DFT results

Within DFT-r2SCAN, Ni3TeSe (No. 11) is found to have an E_hull of 61 meV atom⁻¹, an E_coh of 3.92 eV atom⁻¹, a DOS at the Fermi level of 0.60 per eV per atom, a bare Sommerfeld coefficient of 7.05 mJ/(mol K²), a density of 7.96 g/cm³ and a formation energy with SOC of -0.159 eV atom⁻¹.

Within DFT-r2SCAN, LaCu2Al2 (No. 139) is found to have an E_hull of 66 meV atom⁻¹, an E_coh of 4.15 eV atom⁻¹, a DOS at the Fermi level of 0.57 per eV per atom, a bare Sommerfeld coefficient of 6.65 mJ/(mol K²) and a density of 5.61 g/cm³.

Within DFT-r2SCAN, NaAlW2O8 (C2/c) is found to have a vibrational entropy at 50 K of 25 J/(mol K), a vibrational entropy at 100 K of 76 J/(mol K), a vibrational entropy at 200 K of 173 J/(mol K), a vibrational entropy at 298 K of 252 J/(mol K), a vibrational entropy at 600 K of 424 J/(mol K) and a vibrational entropy at 1000 K of 566 J/(mol K).

Within DFT-r2SCAN, Pd3SbAs (No. 12) is found to have an E_hull of 62 meV atom⁻¹, an E_coh of 3.90 eV atom⁻¹, a DOS at the Fermi level of 0.33 per eV per atom, a bare Sommerfeld coefficient of 3.90 mJ/(mol K²), a density of 9.48 g/cm³ and a formation energy with SOC of -0.350 eV atom⁻¹.

Zr2V3Pt (No. 194) was studied in DFT-r2SCAN, where its E_hull equals 0.0 meV atom⁻¹, its E_coh equals 5.64 eV atom⁻¹, its DOS at the Fermi level equals 0.71 per eV per atom, its bare Sommerfeld coefficient equals 10.08 mJ/(mol K²), its density equals 8.81 g/cm³ and its formation energy with SOC equals -0.465 eV atom⁻¹.

Within DFT-r2SCAN, W2OsB2 (No. 58) is found to have an E_hull of 35 meV atom⁻¹, an E_coh of 7.56 eV atom⁻¹, a DOS at the Fermi level of 0.48 per eV per atom, a bare Sommerfeld coefficient of 5.60 mJ/(mol K²), a density of 17.25 g/cm³ and a formation energy with SOC of -0.250 eV atom⁻¹.

BaSn (No. 63) was studied in a learned potential, harmonic, on a structure that the potential relaxed and DFT didn't, where its MLIP ratio of the top to the bottom of the first phonon gap (1 if gapless) equals 1.21, its ZPE (MLIP) equals 16.0 meV atom⁻¹ and its S_vib (298 K, MLIP) equals 97.2 J/(mol K).

Within DFT-r2SCAN, Y4Ge3 (No. 220) is found to have an E_hull of 0.0 meV atom⁻¹, an E_coh of 5.03 eV atom⁻¹, a DOS at the Fermi level of 0.05 per eV per atom, a bare Sommerfeld coefficient of 0.91 mJ/(mol K²) and a density of 5.50 g/cm³.

Co4Pd3Ni2 (No. 12) was studied in PBEsol+DMFT, where its electronic specific-heat coefficient γ equals 285.21 mJ/(mol K²).

Within PBEsol+DMFT, NbZrAl4 (F-43m) is found to have an electronic specific-heat coefficient γ of 5.160 mJ/(mol K²).

LaPd4CuSn2 (No. 166) was studied in DFT-r2SCAN, where its E_hull equals 63 meV atom⁻¹, its E_coh equals 4.45 eV atom⁻¹, its DOS at the Fermi level equals 0.53 per eV per atom, its bare Sommerfeld coefficient equals 9.92 mJ/(mol K²), its density equals 9.41 g/cm³ and its formation energy with SOC equals -0.602 eV atom⁻¹.

GaGeF7 (Imma) was studied in a learned potential, harmonic, at constant volume, without any electrons' part, on a structure that the potential relaxed and DFT didn't, where its constant-volume heat capacity C_V at 298 K (MLIP, harmonic approximation) equals 175.5 J/(mol K).